First-principles data

| Crystal | Symmetry | Case | experiment | Method | Remark | Result |
|---|---|---|---|---|---|---|
| BiAsO4 | I41/a | - | refractive index 2.2 (β, at 589 nm, only one index listed) | hybrid DFT (HSE06) | - | ε$_∞$ 4.70; refractive index 2.17; double refraction 0.035; below-gap reflectance 0.136; electronic polarizability α$_e$ 10.0 Å³ per formula unit |
| CoGaSr | No. 129 | - | - | DFT (PBEsol) | - | volume 22.0 A^3/atom |
| Ba$_2$SiZn$_2$ | No. 12 | - | - | DFT (r2SCAN) | - | electric field gradient V$_{zz}$ at Si 0.66 ×10²¹ V/m²; electric field gradient asymmetry η at the silicon nucleus 0.93 |
| CuOY$_3$ | No. 63 | - | - | DFT (r2SCAN) | the magnetic order is undecided | site magnetic moment (max.) 0.07 μ_B; saturation magnetization 0.06 T; magnitude of the spin polarisation of the Fermi-level density of states 30 % |
| HfSSe | C2/m | on the lattice of PtSSe | - | rVV10 | - | lowest ω$_{opt}$(Γ) (< 0 if imaginary) 49.65 cm⁻¹ |
| Hg$_3$MgTe$_4$ | No. 215 | Hg on the Mg site, at the defect's most favorable μ limit | - | r2SCAN+rVV10 with HSE06 band edges | Its formation energy is below zero at every Fermi level, so either the crystal takes up this defect in bulk, or a competing phase that would limit it isn't listed | formation energy (E$_F$ = E$_g$/2) -0.11 eV |
| SrIr2GeSi | I4mm | - | - | DFT (r2SCAN) | - | unscreened Drude plasma energy 4.07 eV; minimum unscreened plasma energy over polarizations 3.58 eV; lowest bulk plasmon energy 15.25 eV; solar energy absorption of an opaque layer 52 %; daylight transmission at 10 nm thickness 34 %; width of the hyperbolic region 0.00 eV |
| CaRh$_3$Sc$_2$ | No. 123 | same cell size and shape as CaSc$_2$Pt$_3$ | - | DFT (r2SCAN) | - | average distance from each atom to its closest neighbor 2.833 Å; average distance from the Rh site to its first coordination shell 3.051 Å |